According to DFT-PBE, Ir₂TaGa (P6₃/mmc) has a unit cell volume (8 atoms) of 129.4 Å³.

At the DFT (r2SCAN) level, ZrTiFe₄Zn₄₀ (F4̄3m) shows a volume of the conventional unit cell (184 atoms) of 2566 Å³ and a volume per atom of 13.94 Å³.

According to hybrid DFT (HSE06), R-diniobium pentoxide (C2/m) has a unit cell volume of 194.7 Å³ and a number of atoms in the cell of 14.

According to hybrid DFT (HSE06), wolframite-type MgWO4 (P2/c) has a unit cell volume (12 atoms) of 131.3 Å³.

At the PET-OMAD-S (machine-learned potential) level, Re2AlGaSi2 (I-4m2) shows a cell volume (48 atoms) of 647.3 Å³.

At the DFT-PBEsol level, GaVC₂ (P6₃mc) shows a unit-cell volume (8 atoms) of 96.11 Å³.

According to hybrid DFT (HSE06), Rb₂LiInH₆ (Fm3̄m) has a unit cell volume (Z = 4) of 579.5 Å³.

According to PET-OMAD-S (machine-learned potential), NaLi₃Cr₂O₈ (C2/m) has a unit cell volume of 321.3 Å³ and a number of atoms in the cell of 28.

At the r²SCAN-L level, VGaRu₂ (P4/mmm) shows a conventional cell volume of 54.17 Å³ and a number of atoms in the cell of 4.

According to DFT (r2SCAN), Li₂VNbO₆ (R3) has a unit cell volume (hexagonal axes, Z = 3) of 300.2 Å³.

According to optB88-vdW, WP (I41md) has a unit cell volume (8 atoms) of 118.5 Å³.

According to PET-OMAD-S (machine-learned potential), In₂AlBSb₄ (Cm) has a unit cell volume of 455.0 Å³ and a number of formula units Z of 2.

At the MACE-MPA-0 (machine-learned potential) level, V4FeCo5Al2 (I4/mmm) (remark: doubtful: it relaxed to a cell whose proportions differ from the given one's by over 8%) shows a unit cell volume (Z = 2) of 281.7 Å³ and a volume per atom of 11.74 Å³.

At the MACE-MPA-0 (machine-learned potential) level, La₂LuAlO₆ (P4/mmm) shows a unit-cell volume (Z = 1) of 130.5 Å³.

According to DFT-PBEsol, Sn₃Si₆C (Imm2) has a unit cell volume of 430.6 Å³ and a number of formula units Z of 2.

According to r²SCAN+rVV10, MgZn₅S₂Te₄ (Cm) has a cell volume V of 613.9 Å³, a number of atoms in the cell of 24 and a volume per atom of 25.58 Å³.

At the rSCAN level, zirconium monosilicide (Cmmm) shows a unit cell volume (Z = 2) of 73.00 Å³ and a volume per atom of 18.25 Å³.

At the DFT (r2SCAN) level, Ti₆IrZn (Pm3̄) shows a unit cell volume (Z = 1) of 127.2 Å³.

According to DFT-PBEsol, AgCd₂InSe₄ (I4̄2m) has a volume of the unit cell (16 atoms) of 444.8 Å³.

At the r²SCAN+rVV10 level, Ca₃Sn₂O₇ (Cmc2₁) shows a unit-cell volume (48 atoms) of 620.2 Å³.

At the DFT (r2SCAN) level, GdB2 (Fd-3m) shows a unit cell volume (Z = 8) of 287.5 Å³ and a volume per atom of 11.98 Å³.

At the hybrid DFT (HSE06) level, BaGaGeF (P4/nmm) shows a conventional cell volume of 178.8 Å³, a number of atoms in the cell of 8 and a volume per atom of 22.34 Å³.

At the r²SCAN+rVV10 level, HfRu2Ir2Ga3 (I-42d) shows a cell volume V of 457.3 Å³ and a number of atoms in the cell of 32.

At the rMS-RPBEl level, MgGeN2 (P3m1) shows a unit cell volume of 49.07 Å³ and a number of atoms in the cell of 4.

According to r²SCAN+rVV10, KCuS (Pnma) has a conventional cell volume (Z = 4) of 343.2 Å³.

According to PBE+U, Tl₂MnF₄ (P4₁22) has a unit cell volume of 579.6 Å³ and a number of atoms in the cell of 28.

At the hybrid DFT (HSE06) level, LiNbIrAl (P-42m) shows a conventional cell volume (Z = 4) of 233.4 Å³ and a volume per atom of 14.59 Å³.

According to DFT-PBEsol, Pt₂NiCuAl₅ (P3m1) has a cell volume V of 145.0 Å³ and a number of atoms in the cell of 9.

According to DFT-PBEsol, La₂Cu₆Ga (P3̄m1) has a unit cell volume of 150.6 Å³ and a number of atoms in the cell of 9.

According to PBE+D3(BJ), ZrVAs₂Cl₂ (Pm) has a volume of the conventional unit cell of 125.3 Å³ and a number of atoms in the cell of 6.

At the r²SCAN+D4 level, Hf₂ZrSe₆ (P3̄1m) shows a unit cell volume (Z = 1) of 232.6 Å³.

According to DFT (r2SCAN), Y₂CrRu₂ (Immm) has a volume of the unit cell (10 atoms) of 193.3 Å³.